| Compound | Space group | Case | Theory | Remark | Result | experimental value |
|---|---|---|---|---|---|---|
| ScRuP | P-62m | - | r²SCAN | - | field gradient Vzz (Sc) -1.29 ×10²¹ V/m²; field gradient's asymmetry (Sc) 0.79; quadrupole coupling size (Sc) 6.88 MHz; highest NQR line (Sc) 1.38 MHz; field gradient Vzz (Ru) -1.44 ×10²¹ V/m²; field gradient's asymmetry (Ru) 0.11 | - |
| Ti4Co8Ga3Ge | R-3m | - | r²SCAN | - | states at the Fermi level per eV per atom of its element (Ti 3d) 0.33; states at the Fermi level per eV per atom of its element (Co 3d) 0.33; states at the Fermi level per eV per atom of its element (Ga 4s) 0.013; states at the Fermi level per eV per atom of its element (Ga 4p) 0.20; states at the Fermi level per eV per atom of its element (Ge 4s) 0.011; states at the Fermi level per eV per atom of its element (Ge 4p) 0.15 | - |
| Sc2AuGa3 | Pmm2 | - | r²SCAN | - | volume 17.9 Å³/atom | - |
| ZrInSi2 | P4/mmm | - | HSE | - | computed band gap 0.00 eV | - |
| ScCoPtIn | F-43m | - | r²SCAN | - | permittivity at 633 nm (ε1) 1.6; permittivity at 633 nm (ε2) 15 | - |
| NbV2Mo | P4/mmm | - | r²SCAN | - | field gradient Vzz (Nb) -2.26 ×10²¹ V/m²; field gradient's asymmetry (Nb) 0.00; quadrupole coupling size (Nb) 17.5 MHz; highest NQR line (Nb) 2.91 MHz; field gradient Vzz (V) 0.49 ×10²¹ V/m²; field gradient's asymmetry (V) 0.00 | - |
| Fr2K2OBrCl | I4mm | - | rSCAN | - | mean electron effective mass 0.35 m_e | - |
| I-42d AgInS2(110) on F-43m ZnSe(110) | - | - | r2SCAN+rVV10 with dielectric-dependent hybrid r2SCAN band edges | not checked against measurements | valence offset (film less substrate) 0.01 eV; conduction offset (film less substrate) -0.98 eV | - |
| TiSn2TaS8 | P2/m | sheet, 2 layers | r2SCAN+D3(BJ) | - | cleavage energy 0.35 J/m2 | - |
| OsTe2Cl12 | P-1 | - | r2SCAN+rVV10 | - | volume 26.6 Å³/atom | - |
| LaAuO3 | Pbcm | holes | r2SCAN + SOC | - | Seebeck coefficient at 300 K (doping 1e+18 per cm³) 712 μV/K; Seebeck coefficient at 300 K (doping 1e+19 per cm³) 514 μV/K; Seebeck coefficient at 300 K (doping 1e+20 per cm³) 318 μV/K; Seebeck coefficient at 300 K (doping 1e+21 per cm³) 132 μV/K | - |
| Bi7Ti4TaO21 | C2 | - | r2SCAN shifted to the HSE06 gap + SOC | - | refractive index at long wavelengths 2.40; electronic permittivity 5.75; refractive index at 589 nm 2.49; birefringence at long wavelengths 0.059; birefringence at 589 nm 0.070; Abbe number 20 | - |
| LiAuTe | F-43m | (100) slab | r2SCAN+rVV10 | - | surface ionization energy 4.38 eV | - |
| CuScS2 | P3m1 | (11-20) slab | r²SCAN | - | surface energy 0.73 J/m2 | - |
| Li2Sr4Al2Ta2ON8 | P21/c | - | r²SCAN | - | field gradient Vzz (O) 2.93 ×10²¹ V/m²; field gradient's asymmetry (O) 0.59; quadrupole coupling size (O) 1.82 MHz; highest NQR line (O) 0.514 MHz | - |
| Na4Sc3CrTe8 | R-3m | - | r2SCAN+rVV10 | - | formation energy -1.23 eV/atom | - |
| C18H17FO4 | P-1 | - | r2SCAN+rVV10 shifted to the HSE06 gap | - | refractive index at long wavelengths 1.92; electronic permittivity 3.69; refractive index at 589 nm 2.16; birefringence at long wavelengths 0.727; birefringence at 589 nm 1.198; onset of direct absorption at 1 per μm 2.56 eV | - |
| plumbous oxide | Pnma | - | r2SCAN+rVV10 | - | elastic constant (C44) 1.8 GPa; elastic constant (C55) 8.3 GPa; elastic constant (C66) 8.7 GPa | - |
| Zr2V3W | R-3m | - | r²SCAN | - | shear modulus 32.1 GPa; Young's modulus 89.2 GPa; Poisson ratio 0.39; density 8.40 g/cm³; hydrostatic bulk modulus 137 GPa; universal anisotropy index 0.14 | - |
| LiOsF6 | R-3 | - | r²SCAN | - | volume 12.5 Å³/atom | - |
| K2P | R-3m | - | r2SCAN+rVV10 | - | mean Bader charge (K) 0.72 e; mean Bader charge (P) -1.43 e | - |
| a-O7Si93 (mass density 2.329 g cm⁻³) | - | - | r2SCAN+rVV10 | a learned potential made the glass | Young's modulus 113.564 GPa; mean coordination 3.853; mean bond length 2.302 Å; formation energy -0.032 eV/atom; pressure 0.721 GPa | - |
| LiCrSnS4 | Imma | at 600 K | r²SCAN | - | lattice thermal conductivity 4.7 W/(m K); isotopically pure lattice thermal conductivity 4.8 W/(m K); lattice thermal conductivity in 100 nm grains 3.0 W/(m K); lattice thermal diffusivity 2.3 mm²/s; isochoric heat capacity 2.03 MJ/(m³ K); heat capacity weighted anharmonic linewidth percent of frequency 2.2 | - |
| disodium tetraborate | I41cd | - | DD-RSH-CAM | - | computed band gap 10.54 eV | - |
| MnSc2Se2S2 | Cm | 300 K | r²SCAN | - | lattice thermal conductivity (a) 1.9 W/(m K); lattice thermal conductivity (b) 3.7 W/(m K); lattice thermal conductivity (c) 2.2 W/(m K) | - |
| HfAg | P4/nmm | - | PBEsol + SOC | - | phonon energy below which half of the resistivity at 77 K lies 11 meV | - |
| Er2Ni3Si5 | Ibam | - | r²SCAN | - | elastic constant (C11) 243 GPa; elastic constant (C12) 118 GPa; elastic constant (C13) 99.8 GPa; elastic constant (C22) 243 GPa; elastic constant (C23) 93.2 GPa; elastic constant (C33) 231 GPa | - |
| magnesium selenide | R3m | - | HSE12 | - | computed band gap 3.96 eV | MgSe (zincblende, F-43m): band gap = 4.0 eV |
| YPd2Zn10 | Fmmm | - | r²SCAN | - | reflectance (450 nm) 55 %; reflectance (550 nm) 61 %; reflectance (633 nm) 70 %; reflectance (650 nm) 71 % | - |
| CoSi2(001)//Si0.5Ge0.5(001) interface, P on Ge/Si site | - | 1.62×10¹⁴/cm² | HSE | an idealized interface; the same calculation in r2SCAN failed its lab check | electron barrier 0.28 eV; hole barrier 0.65 eV | - |
| BaSrTe4 | P4/nbm | - | r2SCAN+rVV10 | - | field gradient Vzz (Ba) -1.06 ×10²¹ V/m²; field gradient's asymmetry (Ba) 0.00; quadrupole coupling size (Ba) 6.05 MHz; highest NQR line (Ba) 3.03 MHz; field gradient Vzz (Sr) 0.46 ×10²¹ V/m²; field gradient's asymmetry (Sr) 0.00 | - |
| CaLa2Sc | P4/mmm | - | r²SCAN | - | mean Bader charge (La) 0.07 e; mean Bader charge (Sc) -0.79 e | - |